DFT results

Task: estimate the r2SCAN+rVV10 result for HfZr2Se6 (P-31m, no. 162).
Answer: energy offset between the first and second valence bands 0.00 eV

Q: What does r2SCAN+rVV10 give for C9H12N2O5 (C2, no. 5)?
A: The average net Bader charge per C atom is 0.62 e, the average net Bader charge per H atom is 0.26 e, the average net Bader charge per O atom is -1.25 e and the average net Bader charge per N atom is -1.21 e.

Task: estimate the r2SCAN+rVV10 result for (In2O3)0.444(Ga2O3)0.169(SnO2)0.226(WO3)0.161 glass (remark: a learned potential made the glass; this method failed its lab check; its conductivities tend to be low).
Answer: Allen–Feldman (AF) thermal conductivity at room temperature 0.750 W m-1 K-1 and thermal diffusivity at room temperature 0.304 mm²/s

Task: estimate the hybrid DFT (HSE06) result for a silver antisite on the barium site (Ag_Ba) in BaAgAs (P63/mmc, no. 194).
Answer: (0/-) CTL above the VBM 0.00 eV and (0/-) CTL below the CBM 0.69 eV